With DFT-r2SCAN, we obtain for La₂Y (space group P3̄m1) an energy above hull of 19 meV/atom, a cohesive energy of 3.97 eV/atom, an unenhanced Sommerfeld coefficient of 8.28 mJ/(mol K²) and a density of 5.50 g/cm³.

Calculations on NaSbPo₂ (space group C2/c) with r2SCAN+rVV10 yield an energy above hull of 7 meV/atom, a cohesive energy of 2.58 eV/atom, a states at Fermi level of 0.015 per eV per atom, an unenhanced Sommerfeld coefficient of 0.16 mJ/(mol K²), a density of 6.86 g/cm³ and a formation energy with spin-orbit coupling of -0.325 eV/atom.

With r2SCAN+rVV10, we obtain for MnTh6Cl15 (space group Im-3m) an energy above hull of 31 meV/atom, a cohesive energy of 4.96 eV/atom, a states at Fermi level of 0.64 per eV per atom, an unenhanced Sommerfeld coefficient of 33.0 mJ/(mol K²), a density of 4.86 g/cm³ and a formation energy with spin-orbit coupling of -2.178 eV/atom.

With DFT-r2SCAN, we obtain for Ta₂NiAs (space group Amm2) an energy above hull of 60 meV/atom, a cohesive energy of 6.29 eV/atom, a states at Fermi level of 0.43 per eV per atom, an unenhanced Sommerfeld coefficient of 4.08 mJ/(mol K²), a density of 13.55 g/cm³ and a formation energy with spin-orbit coupling of -0.428 eV/atom.

Calculations on Ba₆Pt₂Au (space group P3̄1m) with r2SCAN+rVV10 yield an energy above hull of 5 meV/atom, a cohesive energy of 3.89 eV/atom, a states at Fermi level of 0.64 per eV per atom, an unenhanced Sommerfeld coefficient of 13.50 mJ/(mol K²), a density of 5.66 g/cm³ and a formation energy with spin-orbit coupling of -0.588 eV/atom.

With DFT-r2SCAN, we obtain for Nb₁₄MoIn (space group P4/mmm) an energy above hull of 20 meV/atom, a cohesive energy of 6.15 eV/atom, a states at Fermi level of 1.14 per eV per atom, an unenhanced Sommerfeld coefficient of 43.0 mJ/(mol K²) and a density of 8.68 g/cm³.

With r2SCAN+U, we obtain for LaW₄O₁₂ (space group Im3̄m) an energy above hull of 32 meV/atom, a states at Fermi level of 0.20 per eV per atom, an unenhanced Sommerfeld coefficient of 8.2 mJ/(mol K²) and a density of 7.71 g/cm³.

Calculations on NbMo2Se4S2 (space group R3m) with r2SCAN+rVV10 yield an energy above hull of 6 meV/atom, a cohesive energy of 4.88 eV/atom, a states at Fermi level of 0.27 per eV per atom, an unenhanced Sommerfeld coefficient of 5.85 mJ/(mol K²) and a density of 6.05 g/cm³.

Calculations on Y₂Co₁₅Cu₂ (space group R3̄m) with DFT-r2SCAN yield an energy above hull of 29 meV/atom, a cohesive energy of 4.63 eV/atom, a states at Fermi level of 0.67 per eV per atom, an unenhanced Sommerfeld coefficient of 30.2 mJ/(mol K²) and a density of 8.14 g/cm³.

With DFT-r2SCAN, we obtain for Pt3ZnAl2 (space group P4/mmm) an energy above hull of 61 meV/atom, a cohesive energy of 5.18 eV/atom, a states at Fermi level of 0.36 per eV per atom, an unenhanced Sommerfeld coefficient of 5.10 mJ/(mol K²), a density of 13.63 g/cm³ and a formation energy with spin-orbit coupling of -0.861 eV/atom.

With DFT-r2SCAN, we obtain for RhBiSb (space group P2₁/c) an energy above hull of 0.0 meV/atom, a cohesive energy of 3.80 eV/atom, a states at Fermi level of 0.09 per eV per atom, an unenhanced Sommerfeld coefficient of 0.66 mJ/(mol K²), a density of 10.21 g/cm³ and a formation energy with spin-orbit coupling of -0.340 eV/atom.

Calculations on VWCr₂ (space group P4/mmm) with DFT-r2SCAN yield an energy above hull of 100 meV/atom, a cohesive energy of 4.85 eV/atom, a states at Fermi level of 0.50 per eV per atom, an unenhanced Sommerfeld coefficient of 4.76 mJ/(mol K²), a density of 10.65 g/cm³ and a formation energy with spin-orbit coupling of 0.061 eV/atom.

With DFT-r2SCAN, we obtain for ZrTaZn4 (space group F-43m) an energy above hull of 44 meV/atom, a cohesive energy of 3.48 eV/atom, a states at Fermi level of 0.51 per eV per atom, an unenhanced Sommerfeld coefficient of 7.26 mJ/(mol K²), a density of 9.51 g/cm³ and a formation energy with spin-orbit coupling of -0.223 eV/atom.

With DFT-r2SCAN, we obtain for Sr₃MgPd₈ (space group R3m) an energy above hull of 59 meV/atom, a cohesive energy of 3.91 eV/atom, a states at Fermi level of 0.59 per eV per atom, an unenhanced Sommerfeld coefficient of 16.6 mJ/(mol K²) and a density of 8.11 g/cm³.

With DFT-r2SCAN, we obtain for Mg₃Ag₄Ga₄ (space group C2/m) an energy above hull of 23 meV/atom, a cohesive energy of 2.65 eV/atom, a states at Fermi level of 0.31 per eV per atom, an unenhanced Sommerfeld coefficient of 7.9 mJ/(mol K²) and a density of 6.65 g/cm³.

Calculations on AgTe2Se3 (space group I4/mmm) with r2SCAN+rVV10 yield an energy above hull of 44 meV/atom, a cohesive energy of 2.72 eV/atom, a states at Fermi level of 0.45 per eV per atom, an unenhanced Sommerfeld coefficient of 6.42 mJ/(mol K²), a density of 6.53 g/cm³ and a formation energy with spin-orbit coupling of -0.009 eV/atom.